[HSE] Y2SiAt2 (space group R-3m): calculated single-layer band gap = 0.51 eV